{"formula": "MAX-phase Ti₂GaN", "xc": "BLYP", "shear modulus of a randomly oriented polycrystal [GPa]": 95.0, "isotropic Young's modulus [GPa]": 233, "isotropic transverse contraction ratio": 0.226, "elastic constant C11 [GPa]": 263, "elastic constant C12 [GPa]": 72.0, "elastic constant C13 [GPa]": 88.0}
{"formula": "Hf3SnS4Se2Te2", "sg": "Cm", "xc": "LDA", "density of states N(E) averaged over approximately EF ± 0.4 eV [states/eV per atom]": 0.218}
{"formula": "MnSeO₄", "sg": "Pmn2₁, no. 31", "xc": "r2SCAN+U", "splitting between the top valence band and the next same-spin band [eV]": 0.00}
{"formula": "Rb₂NaHfOF₅", "sg": "I4mm, no. 107", "xc": "r²SCAN", "atomisation energy per atom including spin-orbit effects [eV/atom]": 4.97}
{"formula": "Ra3MnPaS6", "sg": "R-3c", "xc": "r2SCAN+rVV10", "occupied S 3p band centre relative to the VBM [eV]": -3.39}
{"formula": "MgCdO2", "sg": "Cm", "case": "self-trapped hole", "xc": "r²SCAN", "self-trapping energy [eV]": 0.16, "trap level above the valence band edge [eV]": 0.84, "distortion energy E_dist [eV]": 0.68}
{"formula": "Heusler MnRh₂Si", "xc": "PBEsol", "V/N [A^3/atom]": 13}
{"formula": "1T-TiTe₂", "case": "at T = 300 K", "xc": "r2SCAN+rVV10", "frequency below which phonons contribute 50% of κL [1/cm]": 52, "frequency below which phonons contribute 90% of κL [1/cm]": 99}
{"formula": "zinc-blende ZnS", "sg": "F4̄3m, no. 216", "xc": "r2SCANh", "calculated smallest direct band-gap energy Eg,dir [eV]": 3.37, "density [g/cm³]": 4.13, "energy above the convex hull of competing phases [meV per atom]": -620, "observed": "band gap = 3.66 eV (zincblende, 300 K), density = 4.1 g/cm³ (β (cubic), theoretical density)"}
{"formula": "EuB₂S₄", "sg": "P2₁/c, no. 14", "xc": "r²SCAN", "average electron effective mass [m_e]": 1.60}
{"formula": "Cu₂CoTe₃", "sg": "C2/m, no. 12", "xc": "r²SCAN", "average Cu Bader charge [e]": 0.18, "average Co Bader charge [e]": 0.24, "average Te Bader charge [e]": -0.20}
{"formula": "Mg₅HfAu₆", "sg": "P1̄, no. 2", "case": "neutral Hf_Mg (site 1 of 3), 24-atom supercell, referenced to the pure elements", "xc": "r2SCAN+rVV10", "remark": "doubtful: it includes the strain energy of another functional's geometry", "formation energy [eV]": 0.5}